Calculated properties

When LiSr$_2$ScSi$_2$ (Ibam) is calculated with r2SCAN, the average Bader charge of Li is 0.85 e, the average Bader charge of Sr is 1.33 e, the average Bader charge of Sc is 1.45 e and the average Bader charge of Si is -2.48 e. We ran r2SCAN on Li2P2S6 (C2/m) and found that its average Bader charge of Li is 0.91 e, its average Bader charge of P is 1.64 e and its average Bader charge of S is -0.85 e. When Y$_4$Ga$_2$O$_9$ (Pbcn) is calculated with r2SCAN, the average Bader charge of Y is 2.24 e, the average Bader charge of Ga is 1.90 e and the average Bader charge of O is -1.42 e. When TaSbSe4 (C2/m) is calculated with r2SCAN+rVV10, the average Bader charge of Ta is 1.89 e, the average Bader charge of Sb is 1.10 e and the average Bader charge of Se is -0.75 e.